Computed values

According to r²SCAN, Mg4SSe2Te [P-4m2, tetragonal] (-0.8% uniaxial strain along [110]) has a cell parameter a of 4.257 Å, a c-axis lattice parameter of 11.91 Å, a density of 3.193 g/cm3, an average nearest-neighbor distance of 2.568 Å, a shortest Se–neighbor distance in the first coordination shell of 2.578 Å and a longest Se bond length in the first coordination shell of 2.586 Å. At the r²SCAN level, CaLaRhGa [Amm2] shows a C11 of 85.4 GPa, a C12 of 49.5 GPa, a C13 of 42.9 GPa, a C22 of 79.8 GPa, a C23 of 39.4 GPa and a C33 of 66.8 GPa.